DFT results

[HSE06] Na2Zn6O7 (space group C2/m): calculated Eg (direct) = 2.40 eV
[r2SCAN+U] FeRbF4 (space group #121): theoretical density = 2.97 g/cc, formation energy ΔEcp relative to the most competing phases = 140 meV per atom
[r2SCAN+rVV10] BiB3O6 (space group C2): theoretical density = 5.38 g/cc, formation energy ΔEcp relative to the most competing phases = 104 meV per atom, crystal binding energy relative to isolated atoms = 6.12 eV atom⁻¹; vs lab value: density 4.9 g/cm³
[PBEsol+DMFT at 600 K with a fixed double counting] Ni7Li (space group #225), double counting: fixed, kelvin: 600: magnetic-ion contribution to the states at the poorer edge of the DMFT gap (0 if there is no gap or a wide band sets it) = 0.0 %